DFT-r2SCAN predicts that La2Pd9Y [P4/mmm, No. 123] has a mean Bader basin volume V_Bader of La of 18.0 Å3, a mean Bader basin volume V_Bader of Y of 13.3 Å3 and a mean Bader basin volume V_Bader of Pd of 18.6 Å3. r²SCAN+U gives NiGa2O4 [Imma] a highest phonon frequency ω_max of 727 cm^-1, an arithmetic mean of the phonon frequencies of 382 cm^-1, a Debye temperature from the mean phonon frequency of 733 K, a widest gap in the phonon density of states of 0 cm^-1, a ZPE of 71.0 meV/atom and a specific isochoric heat capacity c_v at T = 298 K of 0.496 J g⁻¹ K⁻¹.